First-principles data

| Formula | Space group | System | Functional | Remark | Result |
|---|---|---|---|---|---|
| LiZnSb | F-43m | - | DFT (r2SCAN) | - | hole Fröhlich coupling constant 0.303; hole polaron stabilization energy 8.6 meV; hole polaron effective mass 0.29 m_e; mean longitudinal optical phonon energy 28 meV |
| As2Se5 | Fdd2 | - | r2SCAN+rVV10 | - | average QTAIM charge of As 0.54 e; average QTAIM charge of Se -0.21 e |
| In3Ga2BN6 | P3m1 | - | SG4 | - | calculated energy band gap 0.00 eV |
| monoclinic La2Ti2O7 | - | - | DFT (r2SCAN) | - | mass-specific isochoric heat capacity at 298 K 0.442 J/(g K) |
| MgPuF6 | Fm-3m | - | DFT (r2SCAN) | - | magnetic moment per atom 0.50 μB/atom |
| Zr3BBi | Cmcm | - | DFT (r2SCAN) | - | ρλ along the worst axis 26.5 ×10⁻¹⁶ Ω m² |
| CoPt | P-3m1 | ε_biax = -0.5% in the (0001) plane | DFT-PBEsol | - | strain perpendicular to the (0001) plane 0.390 % |
| KGd2CuSe4 | Cmcm | - | r2SCAN+rVV10 | without LO-TO splitting | highest Γ-point phonon frequency 211 1/cm |
| C13H20Br2O5 | P1 | - | r2SCAN+rVV10 | - | calculated energy band gap 4.48 eV |
| alpha-quartz GeO2 | P3121 | P on Ge's site next to a vacancy of O | hybrid DFT (HSE06) | P_Ge–v_O(+3) has rearranged away from the named sites; P_Ge–v_O(+3) may not be converged | (+/3+) CTL above the VBM 2.54 eV; (+/3+) CTL below the CBM 2.93 eV |
| In5Al3P8 | Cm | fixed In5Al3As8 cell | DSH | - | calculated minimum vertical band gap 1.579 eV |
| Rb2LiAlAs2 | Ibam | - | r2SCAN+rVV10 | - | elastic constant C11 61.6 GPa; elastic constant C12 16.7 GPa; elastic constant C13 4.4 GPa; elastic constant C22 39.7 GPa; elastic constant C23 15.4 GPa; elastic constant C33 71.1 GPa |
| Sr2F2ClBr | P4mm | fixed Ba2F2ClBr cell | HSE06+BSE | - | n_BSE(589 nm) 1.829 |
| MgHgS2 | P3m1 | Hg_{i} defect | r2SCAN with HSE06 band edges | further charges may be stable | (0/2+) CTL above the VBM 1.41 eV; (0/2+) CTL below the CBM 0.31 eV |
| Cd6Hg2Se5Te3 | P3m1 | - | PET-OMat-S+D3(BJ) (machine-learned potential) | - | Hill shear modulus 12.51 GPa; VRH Young's modulus 34.33 GPa; C11 61.67 GPa; C12 37.79 GPa; C13 33.16 GPa; C33 70.52 GPa |
| warwickite MgScO(BO3) | - | - | DFT (r2SCAN) | - | bulk modulus B 145 GPa |
| K3Na2TlF6 | C2/m | - | DFT (r2SCAN) | - | E_hull 61 meV atom⁻¹; energy of cohesion 3.71 eV atom⁻¹; mass density 3.89 g cm⁻³; formation energy E_f calculated with spin–orbit coupling (SOC) -2.686 eV atom⁻¹ |
| CuScS2 | P3m1 | - | DFT (r2SCAN) | - | conduction-band Fröhlich electron–phonon coupling constant 0.900; polaron binding energy for electrons 36 meV; polaronic electron mass 0.97 m_e; hole Fröhlich coupling constant 0.759; hole polaron stabilization energy 30 meV; hole polaron effective mass 0.77 m_e |
| monoclinic ZrO2 | P21/c | N on O's site next to Si on Zr's site | hybrid DFT (HSE06) | shallow levels aren't counted | lowest charge at which the defect is stable -1 e |
| C8H4KNO2 | P2_1/c | - | r2SCAN+rVV10 | - | mean Bader atomic volume of potassium 19.6 Å3; mean Bader atomic volume of carbon 9.4 Å3; mean Bader atomic volume of oxygen 17.5 Å3; mean Bader atomic volume of nitrogen 16.1 Å3; mean Bader atomic volume of hydrogen 6.9 Å3 |
| Be3SiAs2Se2 | Pmc21 | - | DFT (r2SCAN) | - | ΔHf -0.60 eV atom⁻¹ |
| platinum silicide/gallium phosphide (100) Schottky junction | - | - | DFT (r2SCAN) | - | interfacial energy per unit area (γ_int) 0.812 J/m2 |
| CaSi2B2O8 | P-1 | p-type carriers | r2SCAN+SOC | - | absolute Seebeck coefficient S(T = 900 K) at doping level N = 1e+18 cm⁻³ 760 μV K⁻¹; absolute Seebeck coefficient S(T = 900 K) at doping level N = 1e+19 cm⁻³ 562 μV K⁻¹; absolute Seebeck coefficient S(T = 900 K) at doping level N = 1e+20 cm⁻³ 364 μV K⁻¹; absolute Seebeck coefficient S(T = 900 K) at doping level N = 1e+21 cm⁻³ 168 μV K⁻¹ |
| LaAg3Al2 | P6/mmm | - | DFT (r2SCAN) | - | interband part of Im ε(ω) at a photon energy of 3 eV 11; interband part of Im ε(ω) at a photon energy of 5 eV 7.2 |